Simulation summary

r2SCAN+U run on Na2UF6 in P-3, #147 finished: stiffness coefficient c15 = -1.8 GPa
r2SCAN run on FeNi2Pd6 in Fmmm, #69 finished: stiffness coefficient c11 = 249 GPa, stiffness coefficient c12 = 159 GPa, stiffness coefficient c13 = 141 GPa, stiffness coefficient c22 = 238 GPa, stiffness coefficient c23 = 160 GPa, stiffness coefficient c33 = 249 GPa
r2SCAN run on TaCoZn in Cmcm, #63 finished: stiffness coefficient c11 = 296 GPa, stiffness coefficient c12 = 181 GPa, stiffness coefficient c13 = 146 GPa, stiffness coefficient c22 = 262 GPa, stiffness coefficient c23 = 172 GPa, stiffness coefficient c33 = 332 GPa
r2SCAN run on Th2Ni17-type Y2Zn17 finished: stiffness coefficient c11 = 181 GPa, stiffness coefficient c12 = 57.3 GPa, stiffness coefficient c13 = 47.0 GPa, stiffness coefficient c33 = 193 GPa, stiffness coefficient c44 = 57.7 GPa
r2SCAN run on Cu2PdF6 in C2/c, #15 finished: stiffness coefficient c46 = 2.9 GPa
r2SCAN run on Sr4Hf3SnO12 in P-1, #2 finished: stiffness coefficient c45 = 0.0 GPa, stiffness coefficient c46 = -0.4 GPa, stiffness coefficient c56 = 0.5 GPa
r2SCAN+U run on Ni3O2(BO3) in P2/m, #10 finished: stiffness coefficient c46 = 0.5 GPa
r2SCAN+U+rVV10 run on C4H4Mn3O10P2 in P-1 finished: stiffness coefficient c45 = 0.3 GPa, stiffness coefficient c46 = 6.5 GPa, stiffness coefficient c56 = -5.4 GPa
r2SCAN+rVV10 run on C20H28Ag2N4O10S2 in P-1, #2 finished: stiffness coefficient c24 = 3.3 GPa, stiffness coefficient c25 = 2.2 GPa, stiffness coefficient c26 = -3.7 GPa, stiffness coefficient c34 = -1.1 GPa, stiffness coefficient c35 = 2.0 GPa, stiffness coefficient c36 = -1.9 GPa
r2SCAN run on CsMn(SCN)3 in P21/c, #14 finished: stiffness coefficient c11 = 35.6 GPa, stiffness coefficient c12 = 7.7 GPa, stiffness coefficient c13 = 7.9 GPa, stiffness coefficient c22 = 17.2 GPa, stiffness coefficient c23 = 7.6 GPa, stiffness coefficient c33 = 28.6 GPa
r2SCAN run on Cu9O2(PO4)4(OH)2 in P-1, #2 finished: stiffness coefficient c45 = 2.2 GPa, stiffness coefficient c46 = -3.5 GPa, stiffness coefficient c56 = -18.7 GPa
r2SCAN+rVV10 run on Rb6Ba4Cu12Se13 in Im-3, #204 finished: stiffness coefficient c11 = 65.7 GPa, stiffness coefficient c12 = 23.7 GPa, stiffness coefficient c44 = 13.9 GPa